Calculated properties

Cs<sub>2</sub>NaMnH<sub>6</sub> (P-3m1) by GGA-PBEsol => volume of the conventional unit cell (10 atoms) 185.4 Å³
PNH3Cl3 (P21/m) by r2SCAN+D4 => unit cell volume 289.1 Å³, number of atoms in the cell 16
Au2Al (P63/mmc) by SevenNet-l3i5 (machine-learned potential) => conventional cell volume 102.5 Å³, number of formula units Z 2
InGa<sub>2</sub>AlO<sub>6</sub> (Cm) by MACE-MPA-0 (machine-learned potential) => cell volume V 231.8 Å³, number of formula units Z 2, volume per atom 11.59 Å³
BaPbZr2O6 (Fm-3m) by MACE-MPA-0+D3(BJ) (machine-learned potential) => volume of the unit cell 596.3 Å³, number of atoms in the cell 40, volume per atom 14.91 Å³
RbZnInAs<sub>2</sub> (C2/m) by r²SCAN => unit cell volume (Z = 4) 584.9 Å³
MnVBi<sub>2</sub>Br<sub>2</sub> (Pm) by SevenNet-0 (machine-learned potential) (remark: not the ground state) => cell volume V (6 atoms) 171.9 Å³, volume per atom 28.64 Å³
L12 ZrPt<sub>3</sub> by HSE => unit cell volume 64.46 Å³, number of atoms in the cell 4
La<sub>12</sub>PdAuIn<sub>4</sub> (P-62m) by HSE => cell volume 582.7 Å³, number of atoms in the cell 18, volume per atom 32.37 Å³
FrAgF<sub>5</sub> (C2/m) by GGA-PBEsol => volume of the unit cell (Z = 2) 260.4 Å³
C40 TaGe2 (P6422) by LDA => unit-cell volume 139.2 Å³, number of atoms in the cell 9, volume per atom 15.47 Å³
Ag<sub>2</sub>PtF<sub>6</sub> (R-3) by r²SCAN => volume of the unit cell (hexagonal axes) 383.1 Å³, number of atoms in the cell 27